Calculations on monoclinic SiSeS in P2_1/c, monoclinic with r2SCAN+rVV10 yield a conventional cell volume (Z = 4) of 300.1 Å³. Calculations on monoclinic Sc3Te2S2 in C2/m, monoclinic with MACE-MPA-0 (machine-learned potential) yield a unit cell volume (Z = 2) of 336.4 Å³. With PET-OMat-S (machine-learned potential), we obtain for tetragonal MnFe4Pt15 in P4/mmm, tetragonal a unit cell volume (Z = 1) of 299.1 Å³. With SevenNet-0 (machine-learned potential), we obtain for rhombohedral LaNiO3 a cell volume (hexagonal axes) of 352.0 Å³ and a number of formula units Z of 6. Calculations on Zr3S2Se3Te in Cm with rVV10 yield a volume of the conventional unit cell of 473.8 Å³ and a number of formula units Z of 2. With r2SCAN+U, we obtain for TiGe2O6 in P42/mnm a conventional cell volume (18 atoms) of 174.8 Å³. With DFT-LDA, we obtain for tetragonal ZnCdGe2P4 in I-4, tetragonal a cell volume V of 325.8 Å³ and a number of formula units Z of 2. With SG4, we obtain for ZrTiSi2 in Amm2 a volume of the conventional unit cell of 127.9 Å³ and a number of formula units Z of 2. Calculations on orthorhombic Cs3RbPd2H4 in Amm2, orthorhombic with HSE06 hybrid DFT yield a cell volume V of 539.9 Å³ and a number of formula units Z of 2. With rev-vdW-DF2, we obtain for Sn2SeTe in Cm a unit cell volume of 239.3 Å³ and a number of atoms in the cell of 8. With MACE-MPA-0 (machine-learned potential), we obtain for tetragonal HfAu in P4/mmm, tetragonal a unit cell volume (Z = 1) of 38.76 Å³. With r2SCAN meta-GGA, we obtain for rocksalt tantalum carbide a conventional cell volume (Z = 4) of 89.03 Å³ and a volume per atom of 11.13 Å³.